Calculated properties

Task: estimate the HSE06 result for Rb₂ZnSbH (No. 11).
Answer: computed energy band gap 2.2 eV

Q: What does HSE06 give for the (100) Ti₂Pt surface (No. 139) (film thickness 9.4 Å)?
A: The computed energy band gap is 0.0 eV.